Compound; Symmetry; Theory; Result
Mn3Ti3S8; R-3m, No. 166; r2SCAN meta-GGA; "energy above hull (E_hull) 39 meV atom⁻¹; E_coh 4.74 eV per atom; density of states at the Fermi level 0.29 per eV per atom; bare Sommerfeld coefficient 9.5 mJ/(mol K²); theoretical density 3.47 g/cm3"
ZrMoN; P4/nmm; PBEsol+DMFT; Sommerfeld parameter γ 3.078 mJ/(mol K²)
Zr6SnTe; Pm-3, No. 200; r2SCAN meta-GGA; "energy above hull (E_hull) 92 meV atom⁻¹; E_coh 5.37 eV per atom; density of states at the Fermi level 1.13 per eV per atom; bare Sommerfeld coefficient 21.20 mJ/(mol K²); theoretical density 7.44 g/cm3; E_form (SOC) -0.405 eV per atom"
Sr3Zn2In2; C2/m; r2SCAN meta-GGA; "energy above hull (E_hull) 31 meV atom⁻¹; E_coh 2.27 eV per atom; density of states at the Fermi level 0.61 per eV per atom; bare Sommerfeld coefficient 10.01 mJ/(mol K²); theoretical density 4.76 g/cm3"